Calculated properties

DFT-r2SCAN predicts that orthorhombic ZnSiAsP (I2_12_12_1) (at T = 300 K) has a lattice thermal conductivity (κ_l) along [100] of 21 W/mK, a lattice thermal conductivity along [010] of 20 W/mK and a phonon thermal conductivity parallel to c of 19 W/mK. DFT-r2SCAN predicts that monoclinic ScAsO3 (C2/c) (at T = 300 K) has a lattice heat conductivity of 5.4 W/mK, a phonon thermal conductivity of the isotopically pure crystal of 5.4 W/mK, a lattice thermal conductivity at a grain size of 100 nm of 3.5 W/mK, a lattice thermal diffusivity (D_lat) of 2.3 mm²/s, a heat capacity at constant volume (C_v) of 2.33 MJ/(m³ K) and a heat-capacity-weighted mean anharmonic linewidth relative to frequency (%) of 1.8. r²SCAN+rVV10 predicts that tetragonal Al2SiTe (I-42d) (at T = 600 K) has a lattice heat conductivity of 7.2 W/mK, a phonon thermal conductivity of the isotopically pure crystal of 7.4 W/mK, a lattice thermal conductivity at a grain size of 100 nm of 3.7 W/mK, a lattice thermal diffusivity (D_lat) of 4.7 mm²/s, a heat capacity at constant volume (C_v) of 1.53 MJ/(m³ K) and a heat-capacity-weighted mean anharmonic linewidth relative to frequency (%) of 1.7. DFT-r2SCAN predicts that Cu2Si2As3P (C2) (at 600 K) (remark: metallic, and in good metals electrons carry most of the heat; the lattice part leaves out scattering by electrons, so may be too high) has a lattice heat conductivity of 4.5 W/mK, a phonon thermal conductivity of the isotopically pure crystal of 4.5 W/mK, a lattice thermal conductivity at a grain size of 100 nm of 2.9 W/mK, a lattice thermal diffusivity (D_lat) of 2.2 mm²/s, a heat capacity at constant volume (C_v) of 2.05 MJ/(m³ K) and a heat-capacity-weighted mean anharmonic linewidth relative to frequency (%) of 2.6. DFT-r2SCAN predicts that orthorhombic ZnTaNbO6 (P2_12_12) (at T = 600 K) has a lattice thermal conductivity (κ_l) along [100] of 2.9 W/mK, a lattice thermal conductivity along [010] of 1.9 W/mK and a phonon thermal conductivity parallel to c of 2.0 W/mK. DFT-r2SCAN gives rhombohedral scandium sesquioxide (R-3c) (at T = 600 K) a lattice thermal conductivity (κ_l) along [100] of 7.4 W/mK, a lattice thermal conductivity along [010] of 7.4 W/mK and a phonon thermal conductivity parallel to c of 7.2 W/mK. r²SCAN+rVV10 predicts that rhombohedral Ba3FeUS6 (R-3c) (at T = 600 K) has a lattice heat conductivity of 0.86 W/mK, a phonon thermal conductivity of the isotopically pure crystal of 0.86 W/mK, a lattice thermal conductivity at a grain size of 100 nm of 0.72 W/mK, a lattice thermal diffusivity (D_lat) of 0.54 mm²/s, a heat capacity at constant volume (C_v) of 1.60 MJ/(m³ K) and a heat-capacity-weighted mean anharmonic linewidth relative to frequency (%) of 7.6. r²SCAN+rVV10 predicts that trigonal CaMg2SbAs (P3m1) (at T = 300 K) has a lattice thermal conductivity (κ_l) along [100] of 4.7 W/mK, a lattice thermal conductivity along [010] of 4.7 W/mK and a phonon thermal conductivity parallel to c of 4.1 W/mK. DFT-r2SCAN predicts that tetragonal Na5Eu4Si4O16F (I-4) (at T = 300 K) has a lattice heat conductivity of 1.0 W/mK, a phonon thermal conductivity of the isotopically pure crystal of 1.0 W/mK, a lattice thermal conductivity at a grain size of 100 nm of 0.98 W/mK, a lattice thermal diffusivity (D_lat) of 0.41 mm²/s, a heat capacity at constant volume (C_v) of 2.48 MJ/(m³ K) and a heat-capacity-weighted mean anharmonic linewidth relative to frequency (%) of 5.5. r²SCAN+U gives monoclinic GaMoO3 (C2/c) (at T = 300 K) a lattice thermal conductivity (κ_l) along [100] of 15 W/mK, a lattice thermal conductivity along [010] of 12 W/mK and a phonon thermal conductivity parallel to c of 17 W/mK. DFT-r2SCAN gives monoclinic Nd4Cu2O7 (C2/m) (at T = 300 K) a lattice heat conductivity of 2.9 W/mK, a phonon thermal conductivity of the isotopically pure crystal of 3.0 W/mK, a lattice thermal conductivity at a grain size of 100 nm of 2.4 W/mK, a lattice thermal diffusivity (D_lat) of 1.3 mm²/s, a heat capacity at constant volume (C_v) of 2.35 MJ/(m³ K) and a heat-capacity-weighted mean anharmonic linewidth relative to frequency (%) of 5.3. DFT-r2SCAN predicts that delafossite LuAgO2 (R-3m) (at T = 600 K) has a lattice heat conductivity of 5.0 W/mK, a phonon thermal conductivity of the isotopically pure crystal of 5.0 W/mK, a lattice thermal conductivity at a grain size of 100 nm of 3.8 W/mK, a lattice thermal diffusivity (D_lat) of 2.0 mm²/s, a heat capacity at constant volume (C_v) of 2.53 MJ/(m³ K) and a heat-capacity-weighted mean anharmonic linewidth relative to frequency (%) of 6.3. DFT-r2SCAN gives rhombohedral tricalcium tellurate (R-3) (at T = 300 K) a lattice thermal conductivity (κ_l) along [100] of 9.2 W/mK, a lattice thermal conductivity along [010] of 9.2 W/mK and a phonon thermal conductivity parallel to c of 8.5 W/mK. DFT-r2SCAN gives fergusonite neodymium orthoniobate (at T = 600 K) a lattice thermal conductivity (κ_l) along [100] of 2.2 W/mK, a lattice thermal conductivity along [010] of 1.8 W/mK and a phonon thermal conductivity parallel to c of 2.3 W/mK. r²SCAN+U+rVV10 predicts that FeIrBr6 (P-31c) (at 300 K) has a lattice heat conductivity of 2.7 W/mK, a phonon thermal conductivity of the isotopically pure crystal of 2.7 W/mK, a lattice thermal conductivity at a grain size of 100 nm of 1.9 W/mK, a lattice thermal diffusivity (D_lat) of 1.8 mm²/s, a heat capacity at constant volume (C_v) of 1.49 MJ/(m³ K) and a heat-capacity-weighted mean anharmonic linewidth relative to frequency (%) of 1.2. r²SCAN+rVV10 predicts that rhombohedral InGeSe (R-3m) (at T = 300 K) has a lattice heat conductivity of 11 W/mK, a phonon thermal conductivity of the isotopically pure crystal of 12 W/mK, a lattice thermal conductivity at a grain size of 100 nm of 5.8 W/mK, a lattice thermal diffusivity (D_lat) of 8.0 mm²/s, a heat capacity at constant volume (C_v) of 1.44 MJ/(m³ K) and a heat-capacity-weighted mean anharmonic linewidth relative to frequency (%) of 0.59. DFT-r2SCAN gives orthorhombic Ba5(BO3)3F (Pnma) (at T = 300 K) a lattice thermal conductivity (κ_l) along [100] of 0.96 W/mK, a lattice thermal conductivity along [010] of 0.85 W/mK and a phonon thermal conductivity parallel to c of 0.90 W/mK. DFT-r2SCAN predicts that SrCa5S6 (C2/m) (at 600 K) has a lattice thermal conductivity (κ_l) along [100] of 4.6 W/mK, a lattice thermal conductivity along [010] of 4.5 W/mK and a phonon thermal conductivity parallel to c of 4.8 W/mK. r²SCAN+U predicts that rhombohedral Bi2ZnMnO6 (R3) (at T = 300 K) has a lattice thermal conductivity (κ_l) along [100] of 2.8 W/mK, a lattice thermal conductivity along [010] of 2.8 W/mK and a phonon thermal conductivity parallel to c of 3.0 W/mK. DFT-r2SCAN gives RbLu(SO4)2 (P2/c) (at 300 K) a lattice heat conductivity of 1.3 W/mK, a phonon thermal conductivity of the isotopically pure crystal of 1.4 W/mK, a lattice thermal conductivity at a grain size of 100 nm of 1.2 W/mK, a lattice thermal diffusivity (D_lat) of 0.68 mm²/s and a heat capacity at constant volume (C_v) of 1.97 MJ/(m³ K). r²SCAN+U gives CaNi2TeO6 (R3) (at 600 K) a lattice heat conductivity of 3.7 W/mK, a phonon thermal conductivity of the isotopically pure crystal of 3.7 W/mK, a lattice thermal conductivity at a grain size of 100 nm of 2.8 W/mK, a lattice thermal diffusivity (D_lat) of 1.1 mm²/s, a heat capacity at constant volume (C_v) of 3.35 MJ/(m³ K) and a heat-capacity-weighted mean anharmonic linewidth relative to frequency (%) of 3.9. DFT-r2SCAN gives elpasolite K2NaAlH6 (at T = 300 K) a lattice heat conductivity of 4.9 W/mK, a phonon thermal conductivity of the isotopically pure crystal of 4.9 W/mK, a lattice thermal conductivity at a grain size of 100 nm of 3.7 W/mK, a lattice thermal diffusivity (D_lat) of 2.8 mm²/s, a heat capacity at constant volume (C_v) of 1.77 MJ/(m³ K) and a heat-capacity-weighted mean anharmonic linewidth relative to frequency (%) of 3.0. r²SCAN+U gives tetragonal MgMnVF6 (P4_2nm) (at T = 300 K) a lattice thermal conductivity (κ_l) along [100] of 7.3 W/mK, a lattice thermal conductivity along [010] of 7.3 W/mK and a phonon thermal conductivity parallel to c of 8.9 W/mK. r²SCAN+U gives Mn3Ga2O8 (C2/m) (at 300 K) a lattice thermal conductivity (κ_l) along [100] of 9.5 W/mK, a lattice thermal conductivity along [010] of 16 W/mK and a phonon thermal conductivity parallel to c of 9.3 W/mK.